Computed values

[LDA (VWN)] Co-Pt-Ni compound CoPt3Ni4 (space group Imm2) (remark: another spin order may be lower): total spin moment = 5.44 μB/formula unit
[r2SCAN+rVV10] AgTaI6 (silver tantalum iodide) (space group C2/c): total spin moment = 0.00 μB/formula unit
[r2SCAN+rVV10] cubic Na3PSe4 (space group I-43m): total spin moment = 0.00 μB/formula unit
[r2SCAN meta-GGA] Co7H (cobalt hydride) (space group R-3m): total spin moment = 0.00 μB/formula unit